Computed values

At the r2SCAN meta-GGA level, SrLaPdGe2 (C2/m) shows a mean imaginary dielectric constant ε₂ due to interband transitions at wavelengths of 800 to 2500 nm of 18. At the r2SCAN meta-GGA level, SrMg2Ga6 (Immm) shows a mean imaginary dielectric constant ε₂ due to interband transitions at wavelengths of 800 to 2500 nm of 23. According to r2SCAN meta-GGA, ordered ScAs0.5P0.5 (P63/mmc) has a mean imaginary dielectric constant ε₂ due to interband transitions at wavelengths of 800 to 2500 nm of 9.1. According to r2SCAN+rVV10, SrCaIrAl (R3m) has a mean imaginary dielectric constant ε₂ due to interband transitions at wavelengths of 800 to 2500 nm of 27. At the r2SCAN meta-GGA level, La2Ru2Sn (C2/c) shows a mean imaginary dielectric constant ε₂ due to interband transitions at wavelengths of 800 to 2500 nm of 36. At the r2SCAN meta-GGA level, Hf2RhPd (C2/m) shows a mean imaginary dielectric constant ε₂ due to interband transitions at wavelengths of 800 to 2500 nm of 36. At the r2SCAN meta-GGA level, InGaRhS4 (Imma) shows a mean imaginary dielectric constant ε₂ due to interband transitions at wavelengths of 800 to 2500 nm of 9.6. According to r2SCAN meta-GGA, ScTaRu2 (P4/mmm) has a mean imaginary dielectric constant ε₂ due to interband transitions at wavelengths of 800 to 2500 nm of 22. At the r2SCAN meta-GGA level, Y2Ni2Ga7Ge (I4mm) shows a mean imaginary dielectric constant ε₂ due to interband transitions at wavelengths of 800 to 2500 nm of 41. According to r2SCAN meta-GGA, LaCu3Al2 (Cmcm) has a mean imaginary dielectric constant ε₂ due to interband transitions at wavelengths of 800 to 2500 nm of 37. According to r2SCAN meta-GGA, YHf2Co2 (I4/mmm) has a mean imaginary dielectric constant ε₂ due to interband transitions at wavelengths of 800 to 2500 nm of 29. According to r2SCAN meta-GGA, Ti5FeZn4 (P4/mmm) has a mean imaginary dielectric constant ε₂ due to interband transitions at wavelengths of 800 to 2500 nm of 32. According to r2SCAN meta-GGA, Sc12MoC7 (R-3) has a mean imaginary dielectric constant ε₂ due to interband transitions at wavelengths of 800 to 2500 nm of 21. According to r2SCAN meta-GGA, CaLaMg2Sn2 (P-3m1) has a mean imaginary dielectric constant ε₂ due to interband transitions at wavelengths of 800 to 2500 nm of 19. At the r2SCAN meta-GGA level, TaPd2Pt5 (I4/mmm) shows a mean imaginary dielectric constant ε₂ due to interband transitions at wavelengths of 800 to 2500 nm of 66. According to r2SCAN meta-GGA, Rh4Zn2SnSi (P4/mmm) has a mean imaginary dielectric constant ε₂ due to interband transitions at wavelengths of 800 to 2500 nm of 19. According to r2SCAN meta-GGA, ScZr2Ru3 (P4/mmm) has a mean imaginary dielectric constant ε₂ due to interband transitions at wavelengths of 800 to 2500 nm of 18. At the r2SCAN meta-GGA level, LaMg3Ga2 (Immm) shows a mean imaginary dielectric constant ε₂ due to interband transitions at wavelengths of 800 to 2500 nm of 37. At the r2SCAN meta-GGA level, Sr2Tc2Ge2N (C2/m) shows a mean imaginary dielectric constant ε₂ due to interband transitions at wavelengths of 800 to 2500 nm of 18. At the r2SCAN meta-GGA level, ZrRhP (P21/m) shows a mean imaginary dielectric constant ε₂ due to interband transitions at wavelengths of 800 to 2500 nm of 21. According to r2SCAN meta-GGA, Pt2RhAl (Fmmm) has a mean imaginary dielectric constant ε₂ due to interband transitions at wavelengths of 800 to 2500 nm of 57. At the r2SCAN meta-GGA level, GaZr3N2 (P63/mmc) shows a mean imaginary dielectric constant ε₂ due to interband transitions at wavelengths of 800 to 2500 nm of 41. At the r2SCAN+rVV10 level, NiCo3Se8 (C2/m) shows a mean imaginary dielectric constant ε₂ due to interband transitions at wavelengths of 800 to 2500 nm of 26. According to r2SCAN+rVV10, Hf2TaTe6 (C2/m) has a mean imaginary dielectric constant ε₂ due to interband transitions at wavelengths of 800 to 2500 nm of 13. At the r2SCAN meta-GGA level, RhIr5 (P4/mmm) shows a mean imaginary dielectric constant ε₂ due to interband transitions at wavelengths of 800 to 2500 nm of 52. At the r2SCAN meta-GGA level, LaAuSi3 (P2/m) shows a mean imaginary dielectric constant ε₂ due to interband transitions at wavelengths of 800 to 2500 nm of 33. According to r2SCAN meta-GGA, Nb3Ru4Ga (R-3m) has a mean imaginary dielectric constant ε₂ due to interband transitions at wavelengths of 800 to 2500 nm of 37. According to r2SCAN+rVV10, TaTe3 (Cmcm) has a mean imaginary dielectric constant ε₂ due to interband transitions at wavelengths of 800 to 2500 nm of 14. According to r2SCAN meta-GGA, Co4Si5 (P21/m) has a mean imaginary dielectric constant ε₂ due to interband transitions at wavelengths of 800 to 2500 nm of 12. According to r2SCAN meta-GGA, Y6Al2ON (Fm-3m) has a mean imaginary dielectric constant ε₂ due to interband transitions at wavelengths of 800 to 2500 nm of 8.2. According to r2SCAN meta-GGA, IrGa3 (Cmcm) has a mean imaginary dielectric constant ε₂ due to interband transitions at wavelengths of 800 to 2500 nm of 29. At the r2SCAN meta-GGA level, MgPd6Pt2 (P42/mnm) shows a mean imaginary dielectric constant ε₂ due to interband transitions at wavelengths of 800 to 2500 nm of 53.